{"compound": "Co2BiAsS2", "space_group": "P21", "method": "HSE", "mean distance from the Co site to its 6 nearest neighbours [Å]": 2.399}